Computed values

We ran DFT (r2SCAN) on KInCl3F [#182] and found that its conventional cell volume is 371.8 Å³ and its number of atoms in the cell is 12.
When Hf2AlN MAX phase is calculated with DFT (r2SCAN), the conventional cell volume (8 atoms) is 125.0 Å³.
When Cu2SiTe3 [#44] is calculated with DFT (PBEsol), the conventional cell volume is 304.8 Å³ and the number of atoms in the cell is 12.
When L12 Zr3In is calculated with DFT (r2SCAN), the conventional cell volume is 89.04 Å³ and the number of formula units Z is 1.
We ran MACE-MPA-0 (machine-learned potential) on CuSiO3 [#155] and found that its conventional cell volume (hexagonal axes) is 271.5 Å³ and its number of formula units Z is 6.
We ran MACE-MPA-0 (machine-learned potential) on BaRhO6Br [P312] and found that its conventional cell volume is 143.7 Å³ and its number of atoms in the cell is 9.
We ran optB86b-vdW on HfCu [#129] and found that its conventional cell volume is 66.44 Å³, its number of atoms in the cell is 4 and its volume per atom is 16.61 Å³.
When CaScBiTe2Se2 [#10] is calculated with PET-OMat-S (machine-learned potential), the conventional cell volume is 215.0 Å³, the number of formula units Z is 1 and the volume per atom is 30.71 Å³.
When RuPdZnSn [#47] is calculated with DFT (r2SCAN), the conventional cell volume is 61.44 Å³ and the number of atoms in the cell is 4.
When CsIn5S8 [#12] is calculated with r²SCAN+rVV10, the conventional cell volume is 670.0 Å³ and the number of formula units Z is 2.
When SrCo3V4O12 [Im-3] is calculated with DFT (PBEsol) (remark: doubtful), the conventional cell volume (Z = 2) is 381.6 Å³ and the volume per atom is 9.541 Å³.
We ran PET-MAD-S 1.6 (machine-learned potential) on Sn5GeSiC3 [#8] and found that its conventional cell volume is 399.6 Å³ and its number of formula units Z is 2.
When BaMnO4 [#62] is calculated with DFT (r2SCAN), the conventional cell volume (Z = 4) is 364.3 Å³ and the volume per atom is 15.18 Å³.
We ran rigid-ion Morse (force field) on TiSn2O6 [#149] and found that its conventional cell volume is 102.6 Å³, its number of atoms in the cell is 9 and its volume per atom is 11.40 Å³.
We ran MACE-MPA-0 (machine-learned potential) on HInS2 [#160] and found that its conventional cell volume (hexagonal axes, 12 atoms) is 262.1 Å³ and its volume per atom is 21.84 Å³.
When Ru2NiSn3 [Cmmm] is calculated with DFT (r2SCAN), the conventional cell volume is 224.5 Å³ and the number of formula units Z is 2.
We ran DFT (LDA) on CoB [Pnma] and found that its conventional cell volume (Z = 4) is 58.70 Å³ and its volume per atom is 7.337 Å³.
We ran PET-OMAD-S (machine-learned potential) on zinc-blende ZnS and found that its conventional cell volume (8 atoms) is 153.8 Å³.
When double perovskite Ca2MgWO6 is calculated with hybrid DFT (HSE06), the conventional cell volume is 231.4 Å³, the number of atoms in the cell is 20 and the volume per atom is 11.57 Å³.
We ran DFT (r2SCAN) on Zr3Nb3Ru10B4 [#38] and found that its conventional cell volume (Z = 2) is 547.2 Å³ and its volume per atom is 13.68 Å³.
We ran optB88-vdW on 1T-HfSe2 [#164] and found that its conventional cell volume is 76.86 Å³, its number of atoms in the cell is 3 and its volume per atom is 25.62 Å³.
When Pt3Si [Cmcm] is calculated with DFT (r2SCAN), the conventional cell volume (Z = 4) is 246.7 Å³.
We ran SCAN on MgAuZn2 [I4/mmm] and found that its conventional cell volume (8 atoms) is 120.5 Å³.
When TaW2ReP4 [#5] is calculated with DFT (r2SCAN), the conventional cell volume (Z = 2) is 233.9 Å³.